At the DFT (r2SCAN) level, orthorhombic Ni<sub>5</sub>RuRh<sub>6</sub> (No. 65) shows a mean Bader charge (Ni) of 0.19 e, a mean Bader charge (Ru) of 0.19 e and a mean Bader charge (Rh) of -0.19 e.

According to a dielectric-dependent hybrid+SOC, the β-Al<sub>0.75</sub>In<sub>0.5</sub>Ga<sub>0.75</sub>O<sub>3</sub>/β-Al<sub>0.5</sub>In<sub>0.25</sub>Ga<sub>1.25</sub>O<sub>3</sub> heterojunction, (001) orientation, at the in-plane lattice constant of β-Ga<sub>2</sub>O<sub>3</sub> has an electron barrier from the first layer into the second of 0.117 eV, a theoretical first layer's gap of 4.990 eV and a theoretical second layer's gap of 5.159 eV.

At the DFT (r2SCAN) level, Co<sub>73</sub>Y<sub>19</sub>Hf<sub>8</sub> amorphous alloy (remark: a learned potential made the glass; this method failed its lab check) shows a vibrational thermal conductivity at 300 K of 0.59 W/(m K).

At the DFT (r2SCAN) level, tetragonal Mn<sub>2</sub>CoRh<sub>9</sub> (No. 123) shows an elastic constant (C11) of 329 GPa, an elastic constant (C12) of 176 GPa, an elastic constant (C13) of 172 GPa, an elastic constant (C33) of 337 GPa, an elastic constant (C44) of 158 GPa and an elastic constant (C66) of 166 GPa.

At the r²SCAN+D3(BJ) level, trigonal nickel diselenide (No. 164) (-1.2% biaxial strain in the (0001) plane) (remark: without LO-TO splitting) shows a highest zone-center phonon frequency of 284 cm-1.

At the r²SCAN+U and HSE06 level, cubic cobalt orthosilicate (No. 227) shows an electronic permittivity of 3.79, an ionic permittivity of 5.15, a refractive index of 1.95, a birefringence of 0.000, a reflectance below the gap of 0.103 and an electronic polarisability of 7.79 Å³ per formula unit. Experimentally, Co2SiO4 (beta (modified spinel), Imma) has a refractive index of 1.91 (at 589 nm, least principal value).

At the DFT (r2SCAN) level, hexagonal Hf<sub>6</sub>MnTe<sub>2</sub> (No. 189) shows a resistivity times mean free path along worst axis of 83.1 ×10⁻¹⁶ Ω m² and a spin polarisation of current of 34 %.

According to DFT (r2SCAN), a neutral Te vacancy (next to 3 La, 1 Sc and 2 Y) in La3Y2ScTe6 (C2/m) (36-atom cell) has a mean outward shift of the defect site's first shell of neighbours of -0.072 Å and a largest shift of a host atom of 0.136 Å.

According to r²SCAN+rVV10, amorphous 61.3Y<sub>2</sub>O<sub>3</sub>-27.4ZrO<sub>2</sub>-11.3SiO<sub>2</sub> (mol%) (remark: a learned potential made the glass) has a density of 5.10 g/cm³.

According to DFT (r2SCAN), tetragonal ZrPd<sub>3</sub>In<sub>2</sub> (No. 123) has an electrons per atom (filled shells, In 5p) of 2.1 and a band centre from the Fermi level (filled shells, In 5p) of -3.51 eV.

According to r²SCAN+U, blödite-type Na<sub>2</sub>Mn(SO<sub>4</sub>)<sub>2</sub>·4H<sub>2</sub>O has a bulk over shear modulus of 1.82, a longitudinal sound speed of 5.14 km/s, a transverse sound speed of 2.89 km/s, a mean sound speed of 3.22 km/s, a Debye temperature of 444 K and a minimum lattice thermal conductivity of 1.3 W/(m K).

At the r²SCAN with HSE06 band edges level, the point defect V<sub>Sb</sub> in cubic K<sub>2</sub>AgSb<sub>3</sub>O<sub>9</sub> (No. 201) shows an emission width at 300 K (electron capture at charge +1) of 0.46 eV.